Computed values

formula  space group  case  theory  remark  average DOS within approximately ±0.2 eV of the Fermi level [states/eV per atom]  average Fermi velocity [10⁵ m/s]
intermetallic RuCd$_2$  P4/mmm  on the lattice of RuIn2  rSCAN  doubtful: the cells may be in different spin or electronic states, so their differences needn't come from the stated change  0.834  4.032